We ran HLE17 on Zn2CdSTeSe (No. 5) and found that its direction-averaged hole mass mh (harmonic mean) is 0.407 mₑ. When C4Br2F6Te (No. 15) (at 6 GPa) is calculated with rVV10, the direction-averaged hole mass mh (harmonic mean) is 1.604 mₑ. When Zr2HfS2Se4 (No. 156) is calculated with TASK, the direction-averaged hole mass mh (harmonic mean) is 0.331 mₑ. We ran DFT (r2SCAN) on AuAgRb2C4 (No. 47) ((1+1) SL) (remark: doubtful) and found that its direction-averaged hole mass mh (harmonic mean) is 0.701 mₑ. When CdThBr6 (C2/m) is calculated with r2SCAN+D3(BJ), the direction-averaged hole mass mh (harmonic mean) is 1.748 mₑ. When AgC2N3 (Pnma) (+3% biaxial strain in the (001) plane) is calculated with DFT (r2SCAN) (remark: doubtful), the direction-averaged hole mass mh (harmonic mean) is 1.206 mₑ. When Al3In2P4Sb (No. 160) is calculated with DFT (r2SCAN), the direction-averaged hole mass mh (harmonic mean) is 0.288 mₑ. We ran TM on LaAlF6 (Fm-3m) (remark: doubtful) and found that its direction-averaged hole mass mh (harmonic mean) is 5.561 mₑ. We ran TASK on CdCaSrS3 (No. 15) (remark: doubtful) and found that its direction-averaged hole mass mh (harmonic mean) is 0.901 mₑ. We ran LAK on SnCd4SiO8 (No. 10) (at 4.5 GPa) and found that its direction-averaged hole mass mh (harmonic mean) is 5.735 mₑ. We ran HSE06+D3(BJ) on C6F6 (No. 14) (remark: doubtful) and found that its direction-averaged hole mass mh (harmonic mean) is 5.119 mₑ. We ran r2SCAN+D4 on CH7N7O4 (No. 7) (under biaxial strain of +3.6% in the (001) plane, other dimensions fixed) (remark: doubtful) and found that its direction-averaged hole mass mh (harmonic mean) is 5.920 mₑ. When C4H12Br6O4Ta2 (No. 2) (at 0.5 GPa) is calculated with TASK (remark: doubtful), the direction-averaged hole mass mh (harmonic mean) is 5.014 mₑ. We ran optB88-vdW on MgCa2TeS2 (No. 71) and found that its direction-averaged hole mass mh (harmonic mean) is 0.421 mₑ and its median energy of optical transitions is 5.504 eV. When Ga4CdZnO8 (No. 12) is calculated with DFT (PBEsol) (remark: doubtful), the direction-averaged hole mass mh (harmonic mean) is 1.551 mₑ. When CdZn2Mg2O5 (No. 8) is calculated with MS-PBEl, the direction-averaged hole mass mh (harmonic mean) is 1.307 mₑ and the energy relative to the composition-weighted average of Mg2Zn3O5 and Mg2Cd3O5 in their Imm2 forms is 4.570 meV/atom.